First-principles data

r2SCAN+rVV10 gives In8SeSTe6 (space group Cmm2) a volume of the conventional unit cell of 992.2 Å³ and a number of formula units Z of 2.